Calculated properties

non-crystalline silicon-nitrogen-oxygen (40 at.% Si, 40 at.% N and 20 at.% O), Nb_Si, average over sites; hybrid DFT (HSE06) (remark: this method failed its lab check in oxides; a learned potential made the glass); ε(+/0) − Ev 1.91 eV; Ec − ε(+/0) 2.78 eV; ε(0/−) − Ev 2.93 eV; Ec − ε(0/−) 1.75 eV
CsInP2O7 [P21/c, No. 14]; DFT (r2SCAN); hole eff. mass (13° from [101]) 3.1 m₀; hole eff. mass (b direction) 8.2 m₀; hole eff. mass (19° from [10−1]) 13 m₀
Sc2Zn [Pnma]; DFT (r2SCAN); Sc 3d orbital occupancy per atom 2.0; occupied Sc 3d band centre relative to EF -1.21 eV; Zn 3d orbital occupancy per atom 9.9; occupied Zn 3d band centre relative to EF -7.15 eV
NaInW2O8 [P2/c, No. 13]; DFT (r2SCAN) (remark: without LO-TO splitting); highest Γ-point phonon frequency 991 cm⁻¹
CrPaTaO6 [C2/c]; r2SCAN+U; effective mass of electrons at an angle of 8° to [101] 5.4 m₀; electron effective mass along [010] 9.3 m₀; effective mass of electrons at an angle of 17° to [10−1] 28 m₀
Li2Ba3V2O7Cl4 [C2/m, No. 12]; DFT (r2SCAN); average Li Bader charge 0.90 e; average Ba Bader charge 1.65 e; average V Bader charge 2.24 e; average O Bader charge -1.13 e; average Cl Bader charge -0.84 e
ScGeMoO6 [P42nm, No. 102]; r2SCAN+U; highest lattice vibrational frequency 819 cm⁻¹; average phonon frequency 399 cm⁻¹; Debye temperature from the first moment of the phonon density of states 766 K; maximum phonon gap width Δω_max 0 cm⁻¹; energy of zero-point lattice vibrations 74.3 meV per atom; specific heat at constant volume at 298 K 0.528 J/(g K)
CaLa2Te4 [I-42d, No. 122]; HSE06 with spin–orbit coupling; S_undoped(900 K) with DOS scattering -91 μV/K
BeSnAsP [I212121], temperature: 300; DFT (r2SCAN); lattice contribution to the c-axis thermal conductivity at 300 K from Boltzmann transport theory at the r2SCAN level 22.89 W/m·K
RbNaAuAs [P21/m, No. 11]; hybrid DFT (HSE06); calculated VBM–CBM gap 1.0 eV
Pr2Te4O11 [C2/c, No. 15]; DFT (r2SCAN); shear modulus 34.7 GPa; E 85.3 GPa; Poisson ratio (ν) 0.23; density 6.01 g/cm3; bulk modulus B 47.7 GPa; universal anisotropy 1.0
La2HfPt4Ge3 [P-4m2]; DFT (r2SCAN); interband ε2 at 3 eV 13; interband ε2 at 5 eV 9.0
C24H32N10NiO10 [P-1]; r2SCAN+rVV10; electron effective mass m* 14.00 m₀
Ba0.5Sr0.5Cu2O2 [I41/amd, No. 141], random substitutional alloy; DFT (r2SCAN); ⟨dNN(Ba–O)⟩ 2.79 angstrom; ⟨dNN(Sr–O)⟩ 2.64 angstrom
LiSnNO [R3m]; DFT (PBEsol); elastic stiffness c13 35.73 GPa; elastic stiffness c33 111.0 GPa; elastic stiffness c44 26.82 GPa; Poisson's ratio (Voigt–Reuss–Hill average) 0.291; polycrystalline longitudinal elastic wave velocity vl 5.338 km s⁻¹; polycrystalline shear wave velocity 2.897 km s⁻¹
ZnS2O7 [P-1, No. 2]; DFT (r2SCAN); Fröhlich α (electrons) 2.98; e⁻ polaron binding energy 165 meV; polaron effective mass m*p (electron) 1.0 m₀; ⟨ħω_LO⟩ 53 meV
CsGa3S5 [P21/c, No. 14], T = 600 K; r2SCAN+rVV10; grain-interior phonon thermal conductivity parallel to a at 100 nm grain size 0.33 W/m·K; lattice thermal conductivity along the b axis within a single 100 nm grain 0.55 W/m·K; lattice thermal conductivity along the c axis within a single 100 nm grain 0.66 W/m·K
Zn(BH4)2 [I4122, No. 98]; hybrid DFT (HSE06); calculated minimum direct band gap 6.67 eV; calculated band gap including spin-orbit coupling 6.23 eV
SrGa2O4 [P21, No. 4], V_O, 2a (0.43, 0.17, 0.26); DD-RSH-CAM (remark: further charges may be stable); ε(2+/0) − Ev 3.84 eV; Ec − ε(2+/0) 2.95 eV
C10H12La2O16 [P21/c, No. 14]; r2SCAN+rVV10; energy above the convex hull 126 meV per atom; cohesive energy 5.25 eV per atom; density 2.79 g/cm3
ZnRe2O8 [P-3m1], sheet, 2 layers; SevenNet-l3i5+D3(BJ) (machine-learned potential); cleavage energy Ecl 0.4 J/m^2
C19H15BBrNO2 [P-1, No. 2]; r2SCAN+rVV10; energy separation between the two highest valence bands 0.01 eV
non-crystalline silicon-boron (91 at.% Si and 9 at.% B, density 2.336 g/cm³); r2SCAN+rVV10 (remark: a learned potential made the glass); harmonic specific heat at 100 K 0.299 J/(g K); harmonic specific heat at 150 K 0.472 J/(g K); harmonic specific heat at 200 K 0.600 J/(g K); harmonic specific heat at 250 K 0.688 J/(g K); harmonic specific heat at 300 K 0.748 J/(g K); harmonic specific heat at 400 K 0.821 J/(g K)
Re6OsIr [P-6m2, No. 187]; DFT (r2SCAN); reflectivity at 58.4 nm (TDDFT) 47.8 %; reflectivity at 30.4 nm (TDDFT) 0.50 %; absorption length at 58.4 nm (TDDFT) 3.8 nm; absorption length at 30.4 nm (TDDFT) 30.5 nm